First-principles data

[PBE] MgCdZn2S4 (P3m1): unit cell volume = 178.6 Å³, number of formula units Z = 1, volume per atom = 22.33 Å³